DFT results

r²SCAN run on CsRh2BiAs in P4/nmm finished: unit-cell volume = 266.6 Å³, number of atoms in the cell = 10
r²SCAN run on BaPt4Zn9 in I4/mcm finished: unit-cell volume = 922.3 Å³, number of atoms in the cell = 56